Compound & Space group & Method & Result \\
\hline
Al4B6O15 & R3 & r²SCAN & mean linear thermal expansion coefficient at 300 K within the full quasi-harmonic approximation (r2SCAN) 4.1 ppm/K; degree of cancellation of the positive thermal expansivity contribution by negative-γ phonon modes at T = 300 K (r2SCAN meta-GGA) 4 % \\
tetragonal Hf2Ni & I4/mcm, No. 140 & r²SCAN & mean linear thermal expansion coefficient at 300 K within the full quasi-harmonic approximation (r2SCAN) 10.6 ppm/K; degree of cancellation of the positive thermal expansivity contribution by negative-γ phonon modes at T = 300 K (r2SCAN meta-GGA) 0.00 %; thermal mismatch stress per kelvin on silicon (r2SCAN thermal expansion) 0.87 MPa/K \\